First-principles data

Crystal & Space group & Case & Method & Result & observed \\
\hline
CuAl & P-6m2, no. 187 & - & DFT-r2SCAN & E_above_hull 101 meV atom⁻¹; atomization energy per atom 3.88 eV per atom; density of states at the Fermi level 0.21 per eV per atom; Sommerfeld parameter γ from the bare DOS at EF 0.98 mJ/(mol K²); density 5.66 g cm⁻³ & CuAl (η, C2/m): density 5.31 g/cm³ \\
MgAu2Zn & P63/mmc, no. 194 & - & DFT-r2SCAN & E_above_hull 0.0 meV atom⁻¹; atomization energy per atom 2.94 eV per atom; density of states at the Fermi level 0.34 per eV per atom; Sommerfeld parameter γ from the bare DOS at EF 3.24 mJ/(mol K²); density 11.25 g cm⁻³; SOC-corrected formation energy -0.450 eV per atom & - \\
Ni2Ti3N3 & I4/mmm, no. 139 & double counting: fixed, bands: r2scan, kelvin: 600 & r2SCAN+DMFT at 600 K with a fixed double counting & magnetic-ion PDOS normalized to the total DOS at the poorer DMFT gap edge (0 when the gap is absent or determined by a wide band) 0.00 %; electronic heat capacity coefficient by DMFT 20.0 mJ/(mol K²) & - \\
Sr2Rh3ZnGa4 & P-4m2, no. 115 & - & DFT-r2SCAN & E_above_hull 82 meV atom⁻¹; atomization energy per atom 3.88 eV per atom; density of states at the Fermi level 0.51 per eV per atom; Sommerfeld parameter γ from the bare DOS at EF 11.9 mJ/(mol K²); density 7.14 g cm⁻³ & - \\
D019 V3Sn & - & - & PBEsol+DMFT & electronic heat capacity coefficient 19.836 mJ/(mol K²) & - \\
ZrNiGe4 & P4/mmm & - & PBEsol+DMFT & electronic heat capacity coefficient 7.254 mJ/(mol K²) & - \\
Y2MnCuSi4 & Amm2, no. 38 & - & PBEsol+DMFT & electronic heat capacity coefficient 28.120 mJ/(mol K²) & - \\
Sr2FeRhO6 & R-3, no. 148 & - & r2SCAN+U & 50 K vibrational entropy 15 J/(mol K); 100 K vibrational entropy 59 J/(mol K); 200 K vibrational entropy 151 J/(mol K); 298 K vibrational entropy 226 J/(mol K); 600 K vibrational entropy 382 J/(mol K); 1000 K vibrational entropy 505 J/(mol K) & - \\
Y3Au4 & R-3, no. 148 & - & DFT-r2SCAN & E_above_hull 10 meV atom⁻¹; atomization energy per atom 4.65 eV per atom; density of states at the Fermi level 0.45 per eV per atom; Sommerfeld parameter γ from the bare DOS at EF 7.49 mJ/(mol K²); density 11.2 g cm⁻³; SOC-corrected formation energy -0.958 eV per atom & - \\
Y2Cu3Ga5 & Ibam & - & DFT-r2SCAN & E_above_hull 0.0 meV atom⁻¹; atomization energy per atom 3.95 eV per atom; density of states at the Fermi level 0.35 per eV per atom; Sommerfeld parameter γ from the bare DOS at EF 8.3 mJ/(mol K²); density 6.96 g cm⁻³ & - \\
η-Nb3Fe3N & - & - & DFT-r2SCAN & 50 K vibrational entropy 8.4 J/(mol K); 100 K vibrational entropy 44.8 J/(mol K); 200 K vibrational entropy 120.4 J/(mol K); 298 K vibrational entropy 177.8 J/(mol K); 600 K vibrational entropy 291.2 J/(mol K); 1000 K vibrational entropy 378.0 J/(mol K) & - \\
BaYIn & P4/nmm & - & DFT-r2SCAN & E_above_hull 10 meV atom⁻¹; atomization energy per atom 3.33 eV per atom; density of states at the Fermi level 0.23 per eV per atom; Sommerfeld parameter γ from the bare DOS at EF 1.65 mJ/(mol K²); density 4.86 g cm⁻³ & - \\
Y2Ni4Ga3Al & P-4m2, no. 115 & - & DFT-r2SCAN & E_above_hull 37 meV atom⁻¹; atomization energy per atom 4.50 eV per atom; density of states at the Fermi level 0.71 per eV per atom; Sommerfeld parameter γ from the bare DOS at EF 16.8 mJ/(mol K²); density 6.72 g cm⁻³ & - \\
Pt6Co5Si & Cmmm, no. 65 & - & PBEsol+DMFT & electronic heat capacity coefficient 283.7 mJ/(mol K²) & - \\
In2Sn & I4/mmm, no. 139 & - & DFT-r2SCAN & atomization energy per atom 2.61 eV per atom; density of states at the Fermi level 0.47 per eV per atom; Sommerfeld parameter γ from the bare DOS at EF 3.33 mJ/(mol K²); density 7.20 g cm⁻³; SOC-corrected formation energy 0.080 eV per atom & - \\
BaIrIn4 & Pmma, no. 51 & - & DFT-r2SCAN & CV at 50 K 81.0 J/(mol K); CV at 100 K 124.2 J/(mol K); CV at 200 K 142.2 J/(mol K); CV at 298 K 146.4 J/(mol K); CV at 600 K 148.8 J/(mol K); CV at 1000 K 149.4 J/(mol K) & - \\
PtAu3 & R-3m & - & DFT-r2SCAN & E_above_hull 10 meV atom⁻¹; atomization energy per atom 3.98 eV per atom; density of states at the Fermi level 0.37 per eV per atom; Sommerfeld parameter γ from the bare DOS at EF 3.48 mJ/(mol K²); density 19.33 g cm⁻³; SOC-corrected formation energy 0.008 eV per atom & - \\
VAl2Fe & Cccm & - & PBEsol+DMFT & electronic heat capacity coefficient 26.564 mJ/(mol K²) & - \\
Ag8Ga6Sn & R-3, no. 148 & - & DFT-r2SCAN & E_above_hull 104 meV atom⁻¹; atomization energy per atom 2.79 eV per atom; density of states at the Fermi level 0.34 per eV per atom; Sommerfeld parameter γ from the bare DOS at EF 12.0 mJ/(mol K²); density 8.28 g cm⁻³; SOC-corrected formation energy 0.094 eV per atom & - \\
Ra4Mo3O10 & Immm, no. 71 & - & r2SCAN+U & E_above_hull 22 meV atom⁻¹; density of states at the Fermi level 0.22 per eV per atom; Sommerfeld parameter γ from the bare DOS at EF 8.7 mJ/(mol K²); density 8.64 g cm⁻³; SOC-corrected formation energy -2.551 eV per atom & - \\
Rb2MnIr3O12 & R-3m, no. 166 & - & DFT-r2SCAN & E_above_hull 33 meV atom⁻¹; atomization energy per atom 4.51 eV per atom; density of states at the Fermi level 0.46 per eV per atom; Sommerfeld parameter γ from the bare DOS at EF 19.6 mJ/(mol K²); density 6.62 g cm⁻³; SOC-corrected formation energy -1.180 eV per atom & - \\
LuNbAl4 & F-43m & - & PBEsol+DMFT & electronic heat capacity coefficient 1.152 mJ/(mol K²) & - \\
TiGeO4 & I-4m2 & - & DFT-PBEsol & average linear CTE at 300 K 3.369 ppm/°C; Grüneisen parameter at 300 K 0.717; isobaric heat capacity at 300 K 108.00 J/(mol K); entropy at 298.15 K 92.82 J/(mol K) & - \\
Mg6Ga12Sn & R-3, no. 148 & - & DFT-r2SCAN & E_above_hull 132 meV atom⁻¹; atomization energy per atom 2.52 eV per atom; density of states at the Fermi level 0.37 per eV per atom; Sommerfeld parameter γ from the bare DOS at EF 16.5 mJ/(mol K²); density 4.87 g cm⁻³; SOC-corrected formation energy -0.014 eV per atom & - \\